Calculated properties

## C₁₃H₁₄N₂O₂ (#2)
r²SCAN+rVV10 results
energy separation between the two highest valence bands: 0.33 eV

## Cs2In3Cl5 (C2/m)
r²SCAN+rVV10 results
energy separation between the two highest valence bands: 0.40 eV

## NaTlP2O7 (P-1)
r2SCAN results
energy separation between the two highest valence bands: 0.06 eV

## BiSbO₄ (#14)
r2SCAN results
energy separation between the two highest valence bands: 0.55 eV

## AgCsPS₃ (#12)
r²SCAN+rVV10 results
energy separation between the two highest valence bands: 0.09 eV

## ErLa₂K₃Se₆ (#12)
r²SCAN+rVV10 results
energy separation between the two highest valence bands: 0.00 eV

## GaCa₃As₃ (#62)
r2SCAN results
energy separation between the two highest valence bands: 0.00 eV

## Ba₃SbBO₃ (#194)
r²SCAN+rVV10 results
energy separation between the two highest valence bands: 0.10 eV

## W₂Sr₃O₉ (#167)
r2SCAN results
energy separation between the two highest valence bands: 0.20 eV

## PdSe₂Br₆ (#2)
r²SCAN+rVV10 results
energy separation between the two highest valence bands: 0.03 eV

## Cs2Er2HfTe6 (C2/m)
r²SCAN+rVV10 results
energy separation between the two highest valence bands: 0.00 eV

## NiSiSe (#29)
r2SCAN results
energy separation between the two highest valence bands: 0.38 eV

## PbLiI₃ (#11)
r²SCAN+rVV10 results
energy separation between the two highest valence bands: 0.00 eV

## C₁₁H₉ClN₂O₄ (#2)
r²SCAN+rVV10 results
energy separation between the two highest valence bands: 0.20 eV

## HfSr₂O₄ (#142)
r2SCAN results
energy separation between the two highest valence bands: 0.00 eV

## Rb3Nb3O6(BO3)2 (P31m)
r2SCAN results
energy separation between the two highest valence bands: 0.00 eV